{"formula": "zirconium(IV) sulfide (ZrS2)", "sg": "Pbca", "xc": "HISS", "calculated smallest direct gap [eV]": 2.259}
{"formula": "WV2O8", "sg": "Cmm2", "case": "+1% isotropic strain within the (001) plane", "xc": "LAK", "calculated smallest direct gap [eV]": 1.812}
{"formula": "HfSeH2", "sg": "R3m", "case": "-2.25% isotropic strain within the (0001) plane", "xc": "DFT (r2SCAN)", "calculated smallest direct gap [eV]": 0.941}
{"formula": "Ge2Bi2S2Te3", "sg": "R3m", "case": "-1.6% isotropic strain within the (0001) plane", "xc": "OFR2", "calculated smallest direct gap [eV]": 0.871}
{"formula": "PbFCl-type BaFCl", "case": "under +2.4% shear between [001] and [110]", "xc": "hybrid DFT (HSE06)", "calculated smallest direct gap [eV]": 6.800, "strain energy [meV per atom]": 0.831, "tangential stress [GPa]": 0.471}
{"formula": "sodium lanthanum titanate (NaLaTi2O6)", "sg": "P4/mmm", "xc": "revTPSS", "calculated smallest direct gap [eV]": 2.261}
{"formula": "LaVO4", "sg": "I41/a", "case": "at 1.5 GPa", "xc": "DD-RSH-CAM", "calculated smallest direct gap [eV]": 6.281}
{"formula": "Cs2H2FCl3", "sg": "Fmm2", "case": "+1.2% uniaxial strain along [100]", "xc": "hybrid DFT (HSE06)", "calculated smallest direct gap [eV]": 6.105}